First-principles data

| Compound | Symmetry | Functional | Conventional cell volume (hexagonal axes) [Å³] | Number of formula units Z |
|---|---|---|---|---|
| rhombohedral Cs₂ZrBr₃I₃ | R3m | r2SCAN | 1134 | 3 |